Simulation summary

Task: estimate the r2SCAN result for Zr3NbV8 [R3m].
Answer: 4d orbital population per Zr atom (occupied states) 3.2, barycentre of the filled part of the Zr 4d band referenced to the Fermi energy -1.25 eV, 4d orbital population per Nb atom (occupied states) 4.3, barycentre of the filled part of the Nb 4d band referenced to the Fermi energy -1.33 eV, 3d orbital population per V atom (occupied states) 3.9 and barycentre of the filled part of the V 3d band referenced to the Fermi energy -1.13 eV

Task: estimate the r²SCAN shifted to the HSE06 gap result for Al$_2$Cu$_2$TeS$_3$ [No. 5].
Answer: computed offset of the absorption onset above the band gap 0.20 eV, absorption threshold for vertical transitions at α = 10 μm⁻¹ 3.65 eV, direct contribution to the absorption coefficient at 589 nm 0.00 per μm and ideal solar conversion efficiency of a 0.5 micron thick PV cell without phonon-assisted absorption 10.4 %

Q: What does r²SCAN+U give for melilite CoSr$_2$Ge$_2$O$_7$?
A: The Pugh's ratio B/G is 2.43, the longitudinal wave velocity is 5.36 km/s, the S-wave velocity V$_S$ is 2.76 km/s, the average acoustic velocity is 3.09 km/s, the Debye temp. is 375 K and the minimum lattice thermal conductivity is 1.0 W/(m·K).

Q: What does r2SCAN give for a Cr$_3$N$_2$(11-26) slab [No. 167]?
A: The WF is 4.00 eV.